Calculated properties

Al3Co6CrV2 (space group Immm, orthorhombic)
functional: DFT-r2SCAN
cell volume V: 278.9 Å³
number of formula units Z: 2

SrSnS2 (space group P21/m)
functional: r2SCAN+rVV10
volume of the unit cell (8 atoms): 209.5 Å³

Ti3ZrC2S2 (space group P3m1, trigonal)
functional: DFT-PBEsol
volume of the conventional unit cell (8 atoms): 102.6 Å³

TiPbO2S (space group Pmm2, orthorhombic)
functional: MACE-MPA-0 (machine-learned potential)
remark: doubtful: it relaxed to a cell whose proportions differ from the given one's by over 8%
unit cell volume (Z = 1): 86.70 Å³